[r2SCAN+rVV10] AlP (110) [F-43m]/AlGaAs₂ (112) [P-4m2] [zincblende (110)] interface, fit 2: separation work = 2.04 J m-2, shortest interatomic distance across the interface = 2.38 Å, interfacial dipole shift = 0.00 eV
[r2SCAN+rVV10] KAgO (101) [I4/mmm]/MgPdF₆ (01-12) [R-3] interface: separation work = 0.94 J m-2, shortest interatomic distance across the interface = 2.31 Å, interface dipole potential step ΔV = -4.62 eV
[r2SCAN+rVV10] NaCl (110) [Fm-3m]/SrCN₂ (01-12) [R-3m] interface, fit 2: separation work = 0.465 J m-2, shortest interatomic distance across the interface = 2.44 Å, interface dipole potential step ΔV = 0.283 eV
[r2SCAN+rVV10] Ca₄Bi₂O (001) [I4/mmm]/FeF₂ (001) [P4₂/mnm] interface: separation work = 1.69 J m-2, shortest interatomic distance across the interface = 2.27 Å, interface dipole potential step ΔV = 0.318 eV